First-principles data

compound, case, method, remark, result
Sn33.33O66.67 glass (at.%), Vac_O, DFT-HSE06, this method failed its lab check; a learned potential made the glass; only 2 of 6 sites gave a value, standard deviation over sites of the transition level above valence band (0/-2) 0.23 eV
amorphous Si3N4, interstitial Li, DFT-HSE06, this method failed its lab check in oxides; a learned potential made the glass; the carrier often lies away from the defect, standard deviation over sites of the transition level above valence band (+1/0) 0.48 eV
amorphous Si2N2O, Ga on Si's site, DFT-HSE06, this method failed its lab check in oxides; a learned potential made the glass; the carrier often lies away from the defect, standard deviation over sites of the transition level above valence band (0/-1) 0.30 eV; standard deviation over sites of the transition level above valence band (-1/-2) 0.52 eV
La20Al20O60 glass (at.%), Sb_Al, DFT-HSE06, this method failed its lab check; a learned potential made the glass, standard deviation over sites of the transition level above valence band (+2/+1) 0.48 eV; standard deviation over sites of the transition level above valence band (+1/0) 0.29 eV; standard deviation over sites of the transition level above valence band (0/-1) 0.27 eV; standard deviation over sites of the transition level above valence band (+2/0) 0.38 eV
Hf16.67Si16.67O66.67 glass (at.%), In_Si, DFT-HSE06, this method failed its lab check; a learned potential made the glass, standard deviation over sites of the transition level above valence band (0/-1) 0.41 eV; standard deviation over sites of the transition level above valence band (-1/-2) 0.69 eV; standard deviation over sites of the transition level above valence band (-2/-3) 0.52 eV; standard deviation over sites of the transition level above valence band (-1/-3) 0.57 eV
Hf18.18Si18.18N18.18O45.45 glass (at.%), W_Hf, DFT-HSE06, this method failed its lab check in oxides; a learned potential made the glass, standard deviation over sites of the transition level above valence band (+2/+1) 0.26 eV; standard deviation over sites of the transition level above valence band (+1/0) 0.37 eV; standard deviation over sites of the transition level above valence band (0/-1) 0.28 eV
Zr33.33O66.67 glass (at.%), Al_i, DFT-HSE06, this method failed its lab check; a learned potential made the glass; the carrier often lies away from the defect, standard deviation over sites of the transition level above valence band (+3/+2) 0.20 eV